Simulation summary

Calculations on tetragonal RuRhPt2Al4 [P4mm, no. 99] with PET-OMat-S (machine-learned potential) yield a formation energy of -0.9 eV/atom.
Calculations on Mg2SnPbS2Se2 [Cm] with DFT-r2SCAN yield a formation energy of -1.0 eV/atom.
Calculations on alpha-BiB3O6 with HSE06+D3 yield a formation energy of -2.2 eV/atom.
Calculations on cubic EuTiO3 [Pm-3m, no. 221] with DFT-PBE yield a formation energy of -3.1 eV/atom.
Calculations on tetragonal Ti3Mo5 [P4/mmm, no. 123] with DFT-PBEsol yield a formation energy of -0.1 eV/atom.
Calculations on orthorhombic PbAlO(BO3) [Pnma, no. 62] with DFT-r2SCAN yield a formation energy of -2.5 eV/atom.
Calculations on rhombohedral Rb2Na2HgAs2 [R-3m, no. 166] with DFT-HSE06 yield a formation energy of -0.4 eV/atom.
Calculations on P4SeS [P-1] with PET-MAD-S 1.6+D3(BJ) (machine-learned potential) yield a formation energy of -0.1 eV/atom.
Calculations on orthorhombic La2Ni2Au [Cmmm, no. 65] with DFT-r2SCAN yield a formation energy of -0.5 eV/atom.
Calculations on trigonal Pt4Au2Se3S3 [P3m1, no. 156] with MACE-MPA-0 (machine-learned potential) yield a formation energy of -0.2 eV/atom.
Calculations on K2Co(CO3)2·4H2O [P21/c] with r2SCAN+U+rVV10 yield a formation energy of -1.4 eV/atom.
With DFT-r2SCAN, we obtain for hexagonal Mg3RuIr2Sn3 [P-62m, no. 189] a formation energy of -0.3 eV/atom.